Calculated properties

With r²SCAN with HSE06 band edges, we obtain for N on the Se site in monoclinic Mg₆SeS₅ (#12) (remark: further charges may be stable) a zero-phonon transition energy for electron capture by the q = 0 defect of 2.94 eV, a lattice relaxation energy for electron capture by the 0 charge state of 1.13 eV, an avg. phonon energy (e⁻ capture at q = 0) of 33 meV, a lower-bound Huang-Rhys factor for capture of an electron by the defect with charge 0 of 34.2, a classical barrier height E_b for radiationless electron capture at defect charge 0 of 0.73 eV and a luminescence peak if a centre of charge 0 captures an electron radiatively of 1.81 eV.

Calculations on ScNi2B4 (Immm) with r²SCAN yield a CIE 1976 lightness of 76, a CIELAB a* of 0.00, a CIELAB b* of 6 and a colour coordinate C* (CIELAB) of 6.

With HSE06, we obtain for tetragonal AlInZrV (#99) a density of states N(E) averaged over approximately E_F ± 0.2 eV of 0.434 states/eV per atom.

With r²SCAN, we obtain for ferroelectric CsH₂PO₄ a d_NN(H–O) of 1.00 Å, a d_NN(P–O) of 1.50 Å and a d_NN(Cs–O) of 3.12 Å.

Calculations on Cmcm TiSi2(001) on P63/mmc Zr3Al3C5(0001) with r²SCAN+rVV10 yield an ideal work of separation (W_sep) of 2.20 J/m2, a shortest film–substrate distance of 2.45 Å and a contact potential difference of 1.63 eV.

Calculations on LiTlPuCl6 (P-31c) with r²SCAN+U yield a principal component of the electric field gradient at the lithium site of 0.008 ×10²¹ V/m², an EFG asymmetry parameter η at the Li site of 0.89, a magnitude of the Li quadrupole coupling constant of 0.0074 MHz, a highest Li NQR frequency of 0.0042 MHz, a principal component of the electric field gradient at the thallium site of -3.78 ×10²¹ V/m² and an EFG asymmetry parameter η at the Tl site of 0.24.

With r²SCAN, we obtain for cubic Mo₃W (#225) a Drude plasma energy of 7.5 eV, a square root of the mean-square Fermi velocity of 0.83 ×10⁶ m/s, an electronic density of states N(E_F) for both spin directions of 0.50 per eV per atom, a λ_ep of 0.36, a transport e-ph coupling strength (λ_tr) of 0.34 and a λ_tr-weighted median phonon energy of 23 meV.

With r²SCAN, we obtain for GdThPd2 (Amm2) a CIE 1976 lightness of 75, a CIELAB a* of -1, a CIELAB b* of 5 and a colour coordinate C* (CIELAB) of 5.

With r²SCAN+rVV10, we obtain for tetragonal La₄Sr₂As₃N₂ (#139) a magnitude of the La quadrupole coupling constant of 135 MHz, a highest La NQR frequency of 28.7 MHz, a principal component of the electric field gradient at the nitrogen site of 2.16 ×10²¹ V/m², an EFG asymmetry parameter η at the N site of 0.00, a magnitude of the N quadrupole coupling constant of 1.07 MHz and a highest N NQR frequency of 0.802 MHz.

Calculations on Ag2SbTe3 (Immm) with r²SCAN+rVV10 yield a ΔH_f of -0.07 eV atom⁻¹.

With r²SCAN with spin–orbit coupling, we obtain for electrons in HgCdS2 (P-4m2) (remark: The undoped crystal's own electrons and holes change the coefficient by 10 μV/K or more up to 10¹⁸ per cm³ at 900 K, and the second set's often at heavier doping and lower temperature too. Those values hang on the gap, and on giving electrons and holes the same relaxation time. r2SCAN usually makes a gap too narrow. HSE06 gives these bands a gap of 1.22 eV) a Seebeck coefficient at 900 K and a carrier concentration of 1e+18 cm⁻³ of -282 μV K⁻¹, a Seebeck coefficient at 900 K and a carrier concentration of 1e+19 cm⁻³ of -167 μV K⁻¹ and a Seebeck coefficient at 900 K and a carrier concentration of 1e+20 cm⁻³ of -64 μV K⁻¹.

With HSE06, we obtain for monoclinic AgLa₃O₆ (#10) a computed VBM–CBM gap of 2.40 eV.

With r²SCAN, we obtain for orthorhombic CrZrB₂ (#38) an unscreened plasma frequency of 1.28 eV, an rms electron group velocity at E_F of 2.83 ×10⁵ m/s, a product of electrical resistivity ρ and carrier mean free path λ of 91.6 ×10⁻¹⁶ Ω m², a lowest plasma frequency ω_p of 0.96 eV, a max. plasma freq. of 1.70 eV and a resistivity–mean free path product along the best axis of 55.4 ×10⁻¹⁶ Ω m².

Calculations on GaSe on GeI2 with r²SCAN+rVV10 yield an E_b of 10.91 meV/Å², an interlayer separation of 3.684 Å and an interface dipole potential step of 0.031 eV.

With r²SCAN, we obtain for the hexagonal Zr₇Hf (202̄1) surface (#187) a surface energy per unit area of 1.76 J/m2.

With HSE06, we obtain for Mn on the Ga site in orthorhombic GaNaO₂ (#33) a (+1/+2) charge transition level above the VBM of 0.69 eV, a (+1/+2) charge transition level below the CBM of 3.96 eV, a (0/+1) charge transition level above the VBM of 1.88 eV, a (0/+1) charge transition level below the CBM of 2.78 eV, a (-1/0) charge transition level above the VBM of 3.59 eV and a (-1/0) charge transition level below the CBM of 1.06 eV.

With r²SCAN, we obtain for the rhombohedral PdIr₂Y₄ (101̄1) surface (#166) (12.3 Å thin film) a density of states N(E) averaged over approximately E_F ± 0.2 eV of 0.682 states/eV per atom.

With r²SCAN+SOC, we obtain for the orthorhombic AlRuZr (100) surface (#63) (6.1 Å thin film) a vacuum work function of 4.15 eV.

Calculations on orthorhombic Mn₄CrVGe₂C₂ (#38) (double counting: fixed, bands: r2scan, kelvin: 600) with r²SCAN+DMFT at 600 K with a fixed double counting, paramagnetic yield a PM-state E_gap (DMFT) of 0.0 eV, a long-lived local magnetic moment (DMFT) of 1.74 μB and a DMFT local moment μ_loc (instantaneous) of 2.53 μB.

Calculations on monoclinic CuBiAgF₆ (#15) with HSE06 yield a computed minimum direct band gap of 3.43 eV and a computed band gap with SOC of 3.36 eV.

With r²SCAN+U, we obtain for Ba6Mn5O16 (Cmce) a d_NN(Mn–O) of 1.81 Å and a d_NN(Ba–O) of 2.65 Å.

With HSE06, we obtain for hexagonal TiZrHfN₃ (#187) (remark: doubtful: it includes the strain energy of another functional's geometry) a ΔH_f of -1.72 eV atom⁻¹.

With HSE06 with spin–orbit coupling, we obtain for p-type transport in rhombohedral TaInMg₂O₆ (#146) a Seebeck coefficient at room temperature and a carrier concentration of 1e+18 cm⁻³ of 680 μV K⁻¹, a Seebeck coefficient at room temperature and a carrier concentration of 1e+19 cm⁻³ of 483 μV K⁻¹, a Seebeck coefficient at room temperature and a carrier concentration of 1e+20 cm⁻³ of 294 μV K⁻¹ and a Seebeck coefficient at room temperature and a carrier concentration of 1e+21 cm⁻³ of 140 μV K⁻¹.

Calculations on trigonal Cu₂Mg₂Ca₃P₄ (#164) with PBE0 yield a computed VBM–CBM gap of 1.64 eV.